Simulation summary

1. La4Co4Tl (Cmc2_1), u: 6.6, double counting: fixed, bands: r2scan, kelvin: 600: r2SCAN+DMFT at 600 K with U = 6.6 eV and a fixed double counting, paramagnetic DMFT gap in the paramagnetic phase 0.0 eV, largest dynamically screened local magnetic moment along a single axis in the paramagnetic phase (DMFT) 0.66 μ_B, largest single-axis instantaneous local moment from dynamical mean-field theory 1.52 μ_B